[r2SCAN+rVV10] orthorhombic CsPbCl3 in Pnma: cell volume V = 691.2 Å³, number of formula units Z = 4
[r2SCAN meta-GGA] Zr2Ti19Al39 in Pmm2: volume of the unit cell (60 atoms) = 958.2 Å³
[r2SCAN+rVV10] GaBN2 in No. 187: cell volume = 50.01 Å³, number of formula units Z = 1
[HSE06 hybrid DFT] titanium arsenide Ti4As5 in No. 87: unit cell volume = 328.0 Å³, number of formula units Z = 2
[PET-OMat-S (machine-learned potential)] caesium orthovanadate in No. 44: volume of the unit cell (16 atoms) = 406.7 Å³
[PBE+U] lithium niobium vanadium oxide LiNbV2O8 in No. 59: unit cell volume = 302.4 Å³, number of formula units Z = 2
[GFN1-xTB (tight binding)] CSi7 in No. 215: cell volume = 151.1 Å³, number of formula units Z = 1, volume per atom = 18.89 Å³
[r2SCAN meta-GGA] Pb2P2O7 in C2/m: volume of the unit cell (Z = 2) = 331.0 Å³
[rev-vdW-DF2] scandium oxyiodide in No. 59: volume of the unit cell = 138.1 Å³, number of atoms in the cell = 6
[r2SCAN meta-GGA] HfSn3S5Se3 in No. 160: unit-cell volume (hexagonal axes, 36 atoms) = 898.5 Å³, volume per atom = 24.96 Å³
[DFT (PBEsol)] sodium actinium scandium selenide Na2AcScSe4 in No. 10: volume of the conventional unit cell (8 atoms) = 209.7 Å³
[r2SCAN meta-GGA] Zr3Cu4Sn4 intermetallic in No. 121: conventional cell volume = 465.3 Å³, number of formula units Z = 2
[r2SCAN meta-GGA] scandium oxide bromide in No. 59: conventional cell volume (Z = 2) = 125.6 Å³
[PET-OMat-S (machine-learned potential)] CrVBi2 intermetallic in No. 164: cell volume V (4 atoms) = 92.23 Å³
[GFN1-xTB (tight binding)] GaAl3As2PSb in No. 6: unit cell volume = 183.4 Å³, number of formula units Z = 1
[r2SCAN+rVV10] titanium molybdenum selenide TiMoSe4 in No. 187: conventional cell volume (Z = 1) = 128.5 Å³